MgZn3O4 (Pmn21), O vacancy, site 2a at 0 0.17 0.62 / r²SCAN with HSE06 band edges (remark: further charges may be stable) / luminescence band width at 300 K for capture of a hole by the defect with charge 0 0.56 eV